Simulation summary

Compound	Space group	Case	Method	Remark	Result
MnFe2Sb2(PO4)6	R-3	-	r2SCAN+U	-	Pugh's ratio B/G 1.50; P-wave velocity VP 6.10 km s⁻¹; transverse elastic wave velocity vt 3.63 km s⁻¹; mean sound velocity vm 4.01 km s⁻¹; Debye temperature 514 K; κL,min 1.4 W/m-K
chalcopyrite InGaAs2	-	Mg_In	DD-RSH-CAM	-	acceptor ionization energy (0/-1) 0.02 eV; (0/-1) charge transition level below the CBM 0.97 eV
CaZr2TeO8	Cmmm	-	DFT (r2SCAN)	-	electron effective mass along [100] 0.45 m_e; electron effective mass along b 0.69 m_e; electron mass parallel to the c-axis 14 m_e
Sn2P2Se6	P2_1/c	O_Se, 4e site at (0.1, 0.19, 0.94), most favorable growth conditions for the defect	r2SCAN+rVV10 with HSE06 band edges	-	energy of formation for net charge 0 with the electron chemical potential at the VBM 0.53 eV; energy of formation for net charge -1 with the electron chemical potential at the VBM 2.43 eV; energy of formation for net charge -2 with the electron chemical potential at the VBM 3.37 eV
Ta3Nb4Fe	P4/mmm	non-spin-polarized	DFT (PBEsol)	-	N(E) within ~0.4 eV of EF 1.083 states/eV per atom; energy relative to the ferromagnetically initialized state 38.21 meV per Fe atom
NaSr4Ge3	I4/mcm	-	DFT (r2SCAN)	the magnetic order is undecided	site magnetic moment (max.) 0.04 Bohr magnetons; magnetization 0.02 T; modulus of the electron spin polarization P(EF) 54 %
cubic perovskite KVF3	-	-	r2SCAN+U	-	avg. spin mag. moment per V (own + induced) 3 Bohr magnetons
Y2HfNbN4	P2/m	-	DFT (r2SCAN)	-	C46 25.1 GPa
V2Cr2C3(201) surface	C2/m	-	DFT (r2SCAN)	-	γ_surf 2.14 J m⁻²
AsO2	Pnma	at 300 K	r2SCAN+rVV10	-	lattice thermal conductivity along the a axis 1.9 W/m-K; b-direction phonon thermal conductivity kph 4.0 W/m-K; κL along c 2.0 W/m-K
TaOCl2	C2/m	-	r2SCAN+rVV10	-	volumetric mass density 5.59 g/cm3; decomposition energy (negative if stable) -3 meV atom⁻¹; cohesive energy per atom 5.61 eV per atom
SrCrAsO6	P312	-	r2SCAN+U	-	average volume of strontium atoms by Bader partitioning 17.5 Å³; average volume of chromium atoms by Bader partitioning 6.3 Å³; average volume of arsenic atoms by Bader partitioning 5.9 Å³; average volume of oxygen atoms by Bader partitioning 13.9 Å³
PrScTeO6	P-31c	-	DFT (r2SCAN)	-	mn* parallel to the (001) plane 0.91 m_e; electron mass parallel to the c-axis 1.1 m_e
amorphous Ga2O3	-	In_Ga, mean of the individual site values	hybrid DFT (HSE06)	this method failed its lab check; a learned potential made the glass; the carrier often lies away from the defect	(+1/0) charge transition level above the VBM 0.66 eV; donor ionization energy (+1/0) 3.09 eV
Sr2Mg5Al5	Pmmm	-	DFT (r2SCAN)	-	imaginary part of the dielectric constant due to interband transitions at 3 eV 12; imaginary part of the dielectric constant due to interband transitions at 5 eV 2.2
Sb3O4F(100) surface	P2/c	-	r2SCAN+rVV10	-	γ_surf 0.37 J m⁻²
BaScCr2O8	P-3m1	-	r2SCAN+U	-	net spin moment 0.08 μB/atom
Sr3RhO5	Pmc2_1	-	DFT (r2SCAN)	the magnetic order is undecided	site magnetic moment (max.) 1.37 Bohr magnetons; magnetization 0.24 T
Li10ZnGeSi4Te4Se12	C2	-	hybrid DFT (HSE06)	-	calculated energy gap 2.44 eV
rhombohedral Sr2NBr(10-14)/post-perovskite CaPtO3(010)	-	-	r2SCAN+rVV10	-	work of separation (WoS) 2.57 J m⁻²; shortest interatomic distance across the interface 2.25 angstrom; dipole-induced potential shift at the interface -5.93 eV
1T-RhTe2	-	-	r2SCAN+D4	-	shear modulus G 21 GPa; tensile modulus 57 GPa
C24H16N2	Cm	-	r2SCAN+rVV10	-	shear modulus G 5.5 GPa; tensile modulus 14.6 GPa; Poisson coefficient 0.32; volumetric mass density 1.42 g/cm3; bulk modulus under hydrostatic loading 12.6 GPa; A^U 2.1
Pd2Cu2InSn	I4mm	(110) plane strained biaxially by -0.8%	r2SCAN+rVV10	-	V/N 16.2 A^3/atom
In3SbSe2(112) surface	I4/mmm	-	r2SCAN+rVV10	-	WF 4.28 eV